First-principles data

Calculations on ScBiO4 in P2/c with DFT (r2SCAN) yield a modulus of the scandium nuclear quadrupole coupling e²Qq/h of 9.64 MHz and a highest-frequency Sc NQR line of 2.02 MHz. With DFT (r2SCAN), we obtain for shandite-type Sn2Ni3S2 in R-3m an average partial charge on nickel by Bader partitioning of 0.08 e, an average partial charge on tin by Bader partitioning of 0.65 e and an average partial charge on sulfur by Bader partitioning of -0.78 e. Calculations on interstitial K in KCdSb in P4/nmm with r²SCAN+rVV10 with HSE06 band edges yield a (1+/0) donor level above the valence band of 0.36 eV and a (1+/0) donor level below the conduction band of 0.01 eV. With r²SCAN+rVV10, we obtain for CoSc6Br10 in P-1 a me* of 47.00 m_0. Calculations on BiSn2Mg4 in P2_1/m with DFT (r2SCAN) yield a ratio of absorption cross-section to particle volume for a small sphere suspended in water at wavelengths of 400 to 700 nm of 11 μm²/μm³ and a ratio of absorption cross-section to particle volume for a small sphere suspended in water at wavelengths of 700 to 1350 nm of 3.7 μm²/μm³. With DFT (r2SCAN), we obtain for YbNaP2S6 in P-1 a N(EF) with SOC of 0.54 per eV per atom. Calculations on V3PdO9 in C2/c with r²SCAN shifted to the HSE06 gap yield a computed absorption onset relative to the band gap of 0.10 eV, an absorption threshold for vertical transitions at α = 10 μm⁻¹ of 2.06 eV, an α at 589 nm (direct transitions only) of 17 per μm and an ideal solar cell efficiency η (thickness L = 0.5 μm, direct absorption) of 27.1 %. Calculations on C10H18MnN4O10 in C2/m with r²SCAN+U+rVV10 (remark: without LO-TO splitting) yield a highest-frequency Γ mode without LO–TO splitting of 3482 cm^-1.